Formula	Symmetry	Functional	Remark	Result
PbSe2	I4/mcm	PBEsol	-	unit-cell volume 314.2 Å³; number of atoms in the cell 12
Dy6Ge2SiS14	P3	r²SCAN	-	unit-cell volume (23 atoms) 483.9 Å³
K2OsO2Br3Cl	Fmm2	MS0	-	unit-cell volume 970.5 Å³; number of formula units Z 4
Ir3Ga2Al	P4/mmm	r²SCAN	-	unit-cell volume (Z = 1) 82.26 Å³; volume per atom 13.71 Å³
Co2Ag3	R-3m	MACE-MPA-0 (machine-learned potential)	-	unit-cell volume (hexagonal axes) 229.9 Å³; number of formula units Z 3
CdBr3	C2	r²SCAN	doubtful: it relaxed to a cell whose proportions differ from the given one's by over 8%	unit-cell volume (Z = 4) 562.0 Å³; volume per atom 35.12 Å³
8H-ZnS	P63mc	MACE-MPA-0 (machine-learned potential)	-	unit-cell volume (16 atoms) 323.5 Å³; volume per atom 20.22 Å³
NbO2Br	P4/nmm	r2SCAN+rVV10	-	unit-cell volume (Z = 2) 164.7 Å³
Ta3Nb3Pt2	Pmm2	LDA	-	unit-cell volume 134.0 Å³; number of formula units Z 1
BaHfTa2O8	P-3m1	CHGNet 0.3.0 (machine-learned potential)	-	unit-cell volume 223.7 Å³; number of atoms in the cell 12
CaCuAs	P63/mmc	MS0	-	unit-cell volume (Z = 2) 119.9 Å³; volume per atom 19.99 Å³
Y2FeSbO7	Imma	r2SCAN+U	-	unit-cell volume (44 atoms) 536.8 Å³; volume per atom 12.20 Å³
CoThO3	Pnma	r2SCAN+U	-	unit-cell volume 248.4 Å³; number of atoms in the cell 20
Zr4FeRu3Co16	P-43m	r²SCAN	-	unit-cell volume (24 atoms) 309.3 Å³
VTi3	Fm-3m	r²SCAN	-	unit-cell volume (Z = 4) 271.6 Å³; volume per atom 16.97 Å³
FeCo2Pt	Pmmm	MACE-MPA-0 (machine-learned potential)	-	unit-cell volume (Z = 1) 50.38 Å³; volume per atom 12.60 Å³